1. tetragonal Rb2SeI2Br4 (I4/m): r²SCAN+rVV10 energy above hull 21 meV/atom, cohesive energy 2.42 eV/atom, density 4.35 g/cm³, formation energy with spin-orbit coupling -0.953 eV/atom
2. kesterite-type ZnCu2GeSe4: r²SCAN energy above hull 3 meV/atom, cohesive energy 3.35 eV/atom, density 5.54 g/cm³ [experiment: ZnCu2GeSe4 (stannite, I-42m): density 5.52 g/cm³ (X-ray)]
3. triclinic CuZnMo2O8 (copper zinc molybdenum oxide) (P1): r²SCAN energy above hull 16 meV/atom, cohesive energy 5.08 eV/atom, density 4.34 g/cm³
4. Rb3PuCl7 (Cm): r²SCAN+rVV10 energy above hull 58 meV/atom, cohesive energy 3.63 eV/atom, density 3.43 g/cm³, formation energy with spin-orbit coupling -2.246 eV/atom
5. triclinic Ti3Mn5Ca3Sr5O24 (P1): r²SCAN+U energy above hull 30 meV/atom, density 5.09 g/cm³
6. monoclinic TbLaNBr3 (C2/m): r²SCAN+rVV10 (remark: 4f levels left out) energy above hull 32 meV/atom, density 5.57 g/cm³
7. monoclinic AcPaMoO6 (actinium protactinium molybdenum oxide) (Pc): r²SCAN energy above hull 232 meV/atom, cohesive energy 6.72 eV/atom, density 9.04 g/cm³, formation energy with spin-orbit coupling -3.107 eV/atom
8. W3MoSe4S4 (P-6m2): r²SCAN+rVV10 energy above hull 29 meV/atom, cohesive energy 5.30 eV/atom, density 7.82 g/cm³, formation energy with spin-orbit coupling -0.753 eV/atom